Simulation summary

Within DFT-r2SCAN, Re5Ga (Cmmm) is found to have a longest distance from Re to its first shell of neighbours of 2.825 Å.